I41/amd ThSiO4 (110) on top of Pna21 CdP2 (010) by r2SCAN+rVV10 → ideal work of separation 0.552 J/m^2, minimum atom–atom distance between film and substrate 1.72 Å, interface dipole barrier -0.0545 eV
Pm-3m KMgF3 (100) on top of P63/mmc CuAlO2 (10-10) by r2SCAN+rVV10 → ideal work of separation 0.673 J/m^2, minimum atom–atom distance between film and substrate 1.92 Å, interface dipole barrier -1.33 eV
Pa-3 PdSb2 (100) on top of Pnma SrH2 (001) by r2SCAN+rVV10 (remark: this method failed a lab check: work of separation) → ideal work of separation 0.760 J/m^2
Fm-3m CaSe (100) on top of P63/mmc YCuO2 (11-20) by r2SCAN+rVV10 → ideal work of separation 0.983 J/m^2, minimum atom–atom distance between film and substrate 2.48 Å, interface dipole barrier 1.29 eV
Cu (001) deposited on B-terminated CuAl2-structured Mo2B (001) by r2SCAN+rVV10 → ideal work of separation 3.54 J/m^2, work of adhesion (lesser of the work of separation and twice the metal surface energy) 3.54 J/m^2, wetting angle 41 degrees, equilibrium interface separation d_eq 1.28 Å
Im-3m V (110) on top of Pnma NiSi (001), fit 4 by r2SCAN+rVV10 → ideal work of separation 4.41 J/m^2, minimum atom–atom distance between film and substrate 2.36 Å, work function of V minus that of NiSi 0.392 eV
P63/mmc Ta4AlC3(0001) on P6/mmm ThNi2(10-11) by r2SCAN+rVV10 → ideal work of separation 3.90 J/m^2, minimum atom–atom distance between film and substrate 2.53 Å, work function of Ta4AlC3 minus that of ThNi2 1.55 eV
Cmcm Nb2B3(010) on P63/mmc Ti3SiC2(0001) by r2SCAN+rVV10 → ideal work of separation 4.64 J/m^2, minimum atom–atom distance between film and substrate 2.55 Å, work function of Nb2B3 minus that of Ti3SiC2 -0.89 eV
R-3m NiBr2 (0001) on top of C2/m HgCdO2 (100) by r2SCAN+rVV10 → ideal work of separation 0.38 J/m^2, minimum atom–atom distance between film and substrate 3.28 Å, interface dipole barrier -0.15 eV
Pnma GeS (100) on top of P63/mmc Al5C3N (0001) by r2SCAN+rVV10 → ideal work of separation 0.503 J/m^2, minimum atom–atom distance between film and substrate 2.80 Å, interface dipole barrier 0.117 eV
F-43m AlAs (110) on top of Fm-3m Ba2MgWO6 (100), fit 3 by r2SCAN+rVV10 → ideal work of separation 1.06 J/m^2, minimum atom–atom distance between film and substrate 1.79 Å, interface dipole barrier 1.51 eV
Pmmn Cu3Sn(001) on I4/mmm Pt2Si(112) by r2SCAN+rVV10 → ideal work of separation 2.50 J/m^2, minimum atom–atom distance between film and substrate 2.37 Å, work function of Cu3Sn minus that of Pt2Si -0.635 eV